DFT results

Formula & Symmetry & Method & Result \\
\hline
La$_5$In$_3$ & P6$_3$/mcm & r2SCAN & unit cell volume 554.4 Å³; number of formula units Z 2 \\
AsOF & P2$_1$ & HSE06+D3(BJ) & volume of the unit cell (Z = 2) 101.8 Å³; volume per atom 16.96 Å³ \\
Ni2InSi & P63/mmc & r2SCAN & conventional cell volume 109.8 Å³; number of formula units Z 2; volume per atom 13.73 Å³ \\
Ru8SiGe3 & Pm & PBEsol & unit cell volume (12 atoms) 160.9 Å³ \\
Ta$_8$VCrC$_8$ & P4/m & PET-OMat-S (machine-learned potential) & unit cell volume (Z = 1) 213.2 Å³ \\
Cs$_2$AgF$_5$ & P4/mmm & r2SCAN & cell volume V 178.7 Å³; number of formula units Z 1 \\
ZnCr2O4 & Fd-3m & r2SCAN & volume of the unit cell (56 atoms) 575.1 Å³ \\
Pt$_2$PdCu$_3$ & P4/mmm & PBEsol & unit-cell volume 79.11 Å³; number of formula units Z 1 \\
Hf$_3$Co$_2$Si$_3$ & Cmcm & PBE & cell volume V 486.4 Å³; number of formula units Z 4 \\
CaGdFeH$_6$ & F-43m & r2SCAN & unit-cell volume (36 atoms) 338.8 Å³ \\
PbCd$_3$Se$_3$S & Cm & PET-MAD-S 1.6 (machine-learned potential) & cell volume V 460.6 Å³; number of formula units Z 2 \\
Co$_2$Pd$_5$Pt$_5$ & C2/m & r2SCAN & cell volume 350.4 Å³; number of atoms in the cell 24 \\